Calculated properties

compound & space group & method & bulk resistivity at room temperature [μΩ-cm] \\
\hline
SrRh₆As₄ & P-6m2 & DFT (r2SCAN) & 55.0 \\